DFT results

triclinic UK2Cl4F2 (space group P-1) by r2SCAN+U -> hole effective mass at 7° from the normal to the bc plane 32 m_e, effective mass of holes at 8° to the ac-plane normal 38 m_e